Simulation summary

[r2SCAN+rVV10] tetragonal BaTiO3 (100)/PtGeSe (100) interface: shortest interatomic distance across the interface = 1.80 Å
[r2SCAN+rVV10] AlAsO4 (0001)/WS2 (0001) interface: shortest interatomic distance across the interface = 2.67 Å
[r2SCAN+rVV10] Sb2Te (0001)/ScAl3N4 (010) [wurtzite (11-20)] interface: shortest interatomic distance across the interface = 2.23 Å, potential step due to the interface dipole = 0.68 eV
[r2SCAN+rVV10] YPd3 (111)/WS2 (0001) interface: shortest interatomic distance across the interface = 2.55 Å, potential step due to the interface dipole = -0.516 eV
[r2SCAN+rVV10] ZrSi2 (021)/Sc2S3 (001) interface: shortest interatomic distance across the interface = 2.29 Å, potential step due to the interface dipole = 0.501 eV
[r2SCAN+rVV10] GaF3 (0001)/TeO3 (0001) interface, lattice match 3: shortest interatomic distance across the interface = 1.83 Å
[r2SCAN+rVV10] Fm-3m Pd(111) on P42/mnm MgSb2O6(100), fit 2: shortest interatomic distance across the interface = 2.01 Å, potential step due to the interface dipole = -1.49 eV
[r2SCAN+rVV10] Fd-3m LaPt2(110) on Pnma SrTa2O6(100): shortest interatomic distance across the interface = 2.36 Å, potential step due to the interface dipole = -0.67 eV